Simulation summary

Crystal & Space group & System & Theory & Result \\
\hline
MoTa & Pm$\bar{3}$m & u: 3.0, double counting: fixed, bands: r2scan, kelvin: 600 & r2SCAN+DMFT at 600 K with U = 3 eV and a fixed double counting & magnetic-ion PDOS normalized to the total DOS at the poorer DMFT gap edge (0 when the gap is absent or determined by a wide band) 0.00 % \\
L10 PdNi & - & double counting: fixed, bands: r2scan, kelvin: 600 & r2SCAN+DMFT at 600 K with a fixed double counting & magnetic-ion PDOS normalized to the total DOS at the poorer DMFT gap edge (0 when the gap is absent or determined by a wide band) 0.00 % \\
La2RuN3 & Immm & - & PBEsol+DMFT at 600 K & magnetic-ion PDOS normalized to the total DOS at the poorer DMFT gap edge (0 when the gap is absent or determined by a wide band) 0.00 % \\
GaMn$_4$CrV$_2$ & I4/mmm & double counting: fixed, kelvin: 600 & PBEsol+DMFT at 600 K with a fixed double counting & magnetic-ion PDOS normalized to the total DOS at the poorer DMFT gap edge (0 when the gap is absent or determined by a wide band) 0.00 % \\
Ni$_3$MnGe$_2$ & P2$_1$/m & double counting: fixed, bands: r2scan, kelvin: 600 & r2SCAN+DMFT at 600 K with a fixed double counting & magnetic-ion PDOS normalized to the total DOS at the poorer DMFT gap edge (0 when the gap is absent or determined by a wide band) 0.00 % \\
NiMn$_3$Y$_2$ & R$\bar{3}$m & double counting: fixed, bands: r2scan, kelvin: 600 & r2SCAN+DMFT at 600 K with a fixed double counting & magnetic-ion PDOS normalized to the total DOS at the poorer DMFT gap edge (0 when the gap is absent or determined by a wide band) 0.00 % \\
Fe$_8$Ti$_3$Hf$_2$Sb$_3$ & Pm$\bar{3}$m & double counting: fixed, bands: r2scan, kelvin: 600 & r2SCAN+DMFT at 600 K with a fixed double counting & magnetic-ion PDOS normalized to the total DOS at the poorer DMFT gap edge (0 when the gap is absent or determined by a wide band) 0.00 % \\
RuFeMg & Imma & double counting: fixed, bands: pbesol, kelvin: 600 & PBEsol+DMFT at 600 K with a fixed double counting & magnetic-ion PDOS normalized to the total DOS at the poorer DMFT gap edge (0 when the gap is absent or determined by a wide band) 0.00 % \\
Hf3V8Mn & P-4m2 & double counting: fixed, bands: r2scan, kelvin: 600 & r2SCAN+DMFT at 600 K with a fixed double counting & magnetic-ion PDOS normalized to the total DOS at the poorer DMFT gap edge (0 when the gap is absent or determined by a wide band) 0.00 % \\
hexagonal GaPtMn & - & - & r2SCAN+DMFT at 600 K with a fixed double counting & magnetic-ion PDOS normalized to the total DOS at the poorer DMFT gap edge (0 when the gap is absent or determined by a wide band) 0.00 %; DMFT average long-lived local moment per Mn atom 3.64 μ_B \\
1T-NbTe$_2$ & - & - & r2SCAN+DMFT at 600 K with a fixed double counting & magnetic-ion PDOS normalized to the total DOS at the poorer DMFT gap edge (0 when the gap is absent or determined by a wide band) 0.00 % \\
InRh$_4$Fe$_3$ & P4/mmm & double counting: fixed, bands: r2scan, kelvin: 600 & r2SCAN+DMFT at 600 K with a fixed double counting & magnetic-ion PDOS normalized to the total DOS at the poorer DMFT gap edge (0 when the gap is absent or determined by a wide band) 0.00 %; DMFT average long-lived local moment per Fe atom 2.86 μ_B \\
TiTe & P6$_3$/mmc & j: 0.28, double counting: fixed, bands: r2scan, kelvin: 600 & r2SCAN+DMFT at 600 K with J = 0.28 eV and a fixed double counting & magnetic-ion PDOS normalized to the total DOS at the poorer DMFT gap edge (0 when the gap is absent or determined by a wide band) 0.00 % \\
Co4Pd6Pt4Be & I4/mmm & double counting: fixed, bands: pbesol, kelvin: 600 & PBEsol+DMFT at 600 K with a fixed double counting & magnetic-ion PDOS normalized to the total DOS at the poorer DMFT gap edge (0 when the gap is absent or determined by a wide band) 0.00 % \\
AlNiO$_2$ & P2$_1$/m & u: 11.0, double counting: following, bands: r2scan, kelvin: 600 & r2SCAN+DMFT at 600 K with U = 11 eV & magnetic-ion PDOS normalized to the total DOS at the poorer DMFT gap edge (0 when the gap is absent or determined by a wide band) 0.00 % \\
Fe$_3$MnNb$_2$ & P6$_3$/mmc & double counting: fixed, bands: pbesol, kelvin: 600 & PBEsol+DMFT at 600 K with a fixed double counting & magnetic-ion PDOS normalized to the total DOS at the poorer DMFT gap edge (0 when the gap is absent or determined by a wide band) 0.00 % \\